{"compound": "α-cristobalite GeO2", "space_group": "P41212", "method": "HSE06 hybrid DFT", "unit cell volume (Z = 4) [Å³]": 187.3, "volume per atom [Å³]": 15.61}
{"compound": "orthorhombic Cu3TaSe2S2", "space_group": "Cmm2", "method": "PET-OMat-S (machine-learned potential)", "unit cell volume [Å³]": 354.6, "number of atoms in the cell": 16}
{"compound": "cubic AlH3", "space_group": "Pm-3m", "method": "r2SCAN meta-GGA", "unit cell volume (Z = 1) [Å³]": 38.84}
{"compound": "orthorhombic CGe5Si2", "space_group": "Pmm2", "method": "PET-OMat-S (machine-learned potential)", "unit cell volume [Å³]": 154.4, "number of formula units Z": 1}
{"compound": "WC-type MoN", "space_group": "P-6m2", "method": "DFT (PBEsol)", "unit cell volume (2 atoms) [Å³]": 19.80, "volume per atom [Å³]": 9.898}
{"compound": "monoclinic ZnSb2", "space_group": "P21/c", "method": "r2SCANh", "unit cell volume [Å³]": 741.8, "number of atoms in the cell": 24, "volume per atom [Å³]": 30.91}
{"compound": "RbGdS4", "space_group": "P4/nbm", "method": "r2SCAN+rVV10", "unit cell volume [Å³]": 291.2, "number of atoms in the cell": 12, "volume per atom [Å³]": 24.27}
{"compound": "orthorhombic MnRuP", "space_group": "Pnma", "method": "r2SCAN meta-GGA", "unit cell volume [Å³]": 161.9, "number of formula units Z": 4}
{"compound": "trigonal Cd2HgSe2Te", "space_group": "P3m1", "method": "r2SCAN+D3(BJ)", "unit cell volume (6 atoms) [Å³]": 183.0}
{"compound": "tetragonal Al4SnSiSe2", "space_group": "I-4", "method": "mBEEF", "unit cell volume [Å³]": 400.4, "number of formula units Z": 2, "volume per atom [Å³]": 25.02}
{"compound": "NiAs-type PtSn", "method": "PET-OMATPES (a learned potential that was trained on r2SCAN), at its own relaxed structure and not DFT's", "unit cell volume (4 atoms) [Å³]": 81.48}
{"compound": "RbCmSe2", "space_group": "R-3m", "method": "r2SCAN+rVV10", "unit cell volume (hexagonal axes) [Å³]": 376.9, "number of atoms in the cell": 12, "volume per atom [Å³]": 31.41}
{"compound": "Ta4FeCo", "space_group": "I422", "method": "EAM (force field)", "unit cell volume (12 atoms) [Å³]": 188.7, "volume per atom [Å³]": 15.72}
{"compound": "rhombohedral MgGa2GeO6", "space_group": "R3", "method": "DFT (PBEsol)", "unit cell volume (hexagonal axes) [Å³]": 291.6, "number of formula units Z": 3}
{"compound": "HfTiAg4Al2", "space_group": "P-6m2", "method": "r2SCAN meta-GGA", "unit cell volume [Å³]": 141.8, "number of formula units Z": 1}
{"compound": "orthorhombic TaAlSi", "space_group": "Fdd2", "method": "DFT-LDA", "unit cell volume [Å³]": 360.3, "number of atoms in the cell": 24, "volume per atom [Å³]": 15.01}
{"compound": "tetragonal La8SiSb5", "space_group": "I-4", "method": "r2SCAN+rVV10", "unit cell volume [Å³]": 888.7, "number of formula units Z": 2}
{"compound": "orthorhombic ZrWO5", "space_group": "Amm2", "method": "DFT-LDA", "unit cell volume [Å³]": 195.7, "number of formula units Z": 2, "volume per atom [Å³]": 13.98}
{"compound": "trigonal Li2Pt2Sn", "space_group": "P-3m1", "method": "r2SCAN+rVV10", "unit cell volume [Å³]": 90.20, "number of formula units Z": 1}
{"compound": "orthorhombic CdAu2GeS4", "space_group": "Pna21", "method": "r2SCAN meta-GGA", "unit cell volume (32 atoms) [Å³]": 778.6}
{"compound": "cubic Si3N4", "method": "GFN1-xTB (tight binding)", "unit cell volume [Å³]": 504.9, "number of formula units Z": 8}
{"compound": "monoclinic MgCd2HgTe4", "space_group": "Cm", "method": "MACE-MPA-0+D3(BJ) (machine-learned potential)", "unit cell volume [Å³]": 555.5, "number of atoms in the cell": 16, "volume per atom [Å³]": 34.72}
{"compound": "trigonal LaAlWO6", "space_group": "P312", "method": "PET-OMat-S (machine-learned potential)", "unit cell volume [Å³]": 118.8, "number of atoms in the cell": 9}
{"compound": "rhombohedral Ir2WTe6", "space_group": "R3m", "method": "r2SCAN+rVV10", "unit cell volume (hexagonal axes) [Å³]": 2036, "number of atoms in the cell": 81}
{"compound": "monoclinic As2Te3", "space_group": "C2/m", "method": "rVV10", "unit cell volume (Z = 2) [Å³]": 296.8}
{"compound": "tetragonal Fr5HF4", "space_group": "I4/m", "method": "DFT (PBEsol)", "unit cell volume [Å³]": 578.0, "number of formula units Z": 2}
{"compound": "monoclinic AlGa2NO7", "space_group": "Cm", "method": "DFT (PBEsol)", "unit cell volume [Å³]": 243.9, "number of formula units Z": 2}
{"compound": "cubic NbPt2Al", "space_group": "Fm-3m", "method": "PET-OMAD-S (machine-learned potential)", "unit cell volume [Å³]": 251.1, "number of atoms in the cell": 16}
{"compound": "triclinic LiFeO(AsO4)", "space_group": "P-1", "method": "r2SCAN+U", "unit cell volume [Å³]": 169.9, "number of atoms in the cell": 16}
{"compound": "rhombohedral YIn4N5", "space_group": "R-3m", "method": "r2SCAN meta-GGA", "unit cell volume (hexagonal axes) [Å³]": 390.3, "number of atoms in the cell": 30}
{"compound": "tetragonal TaTiRu6", "space_group": "P4/mmm", "method": "HSE06 hybrid DFT", "unit cell volume (Z = 1) [Å³]": 112.2, "volume per atom [Å³]": 14.03}
{"compound": "monoclinic ScSbTe3", "space_group": "P21/m", "method": "r2SCAN+rVV10", "unit cell volume (Z = 2) [Å³]": 323.5, "volume per atom [Å³]": 32.35}